Calculated properties

r2SCAN run on Ga5 O4 Ru1 (C2/m) finished: cell volume (Z = 16) = 1930 Å³
HSE06 run on Ge2 Hg2 O5 (C2) finished: cell volume (18 atoms) = 344.3 Å³
LDA run on C1 N1 Nb1 Ti1 (I4₁md) finished: cell volume = 162.6 Å³, number of atoms in the cell = 16
M06-SX run on H6 Mg1 Sr2 (P-3m1) finished: cell volume (9 atoms) = 111.2 Å³
r2SCAN run on Cd3ZnSe4 (R3m) finished: cell volume (hexagonal axes) = 654.5 Å³, number of formula units Z = 3, volume per atom = 27.27 Å³
LDA run on perovskite CaPdH₃ finished: cell volume = 48.43 Å³, number of formula units Z = 1
r2SCAN+rVV10 run on Cu1 Hf1 O5 Sn1 (Cmc2₁) finished: cell volume = 420.2 Å³, number of formula units Z = 4
PBEsol run on N6 V5 W1 (P-62m) finished: cell volume = 103.9 Å³, number of atoms in the cell = 12, volume per atom = 8.657 Å³
r2SCAN run on Cu1 O8 Rb1 S2 (P-1) finished: cell volume = 170.0 Å³, number of atoms in the cell = 12
PBE run on Ge2 Mo1 Si2 W1 (Amm2) finished: cell volume = 174.2 Å³, number of formula units Z = 2
PBEsol run on Cd5 Hg1 S2 Se4 (P3m1) finished: cell volume = 326.4 Å³, number of atoms in the cell = 12
HSE06 run on Al10 Be1 C4 N12 Si5 (P3m1) finished: cell volume = 323.2 Å³, number of formula units Z = 1
r2SCAN run on In2 N1 Ti2 (R-3m) finished: cell volume (hexagonal axes, 15 atoms) = 247.2 Å³, volume per atom = 16.48 Å³
r2SCAN run on B5 Ho8 Ir24 (R-3m) finished: cell volume (hexagonal axes, 111 atoms) = 1666 Å³
vdW-DF-cx run on hcp elemental potassium finished: cell volume = 126.2 Å³, number of atoms in the cell = 2
PBEsol run on Al1 Pd2 Y3 (P4/mmm) finished: cell volume (Z = 1) = 128.7 Å³
PBE run on Cd2 Hf1 O6 Pb1 (I4/m) finished: cell volume = 273.7 Å³, number of atoms in the cell = 20, volume per atom = 13.68 Å³
HSE06 run on HfO2 (Pca21) finished: cell volume = 133.7 Å³, number of atoms in the cell = 12
PBEsol run on scheelite-type SrMoO4 (I41/a) finished: cell volume = 345.9 Å³, number of formula units Z = 4
PET-OMAD-S (machine-learned potential) run on tantalum monophosphide (TaP) (P-6m2) finished: cell volume (2 atoms) = 30.90 Å³, volume per atom = 15.45 Å³
r2SCAN+rVV10 run on In1 N4 P1 Zn2 (I-4) finished: cell volume = 183.6 Å³, number of atoms in the cell = 16
r2SCAN run on Fe2Pt5Ni3 (P4/mmm) finished: cell volume = 134.3 Å³, number of atoms in the cell = 10
PBEsol run on Ca1 Cd1 Ge1 (P4/nmm) finished: cell volume (6 atoms) = 138.2 Å³
PBEsol run on CsLiTa2O6 (Pmm2) finished: cell volume (10 atoms) = 178.0 Å³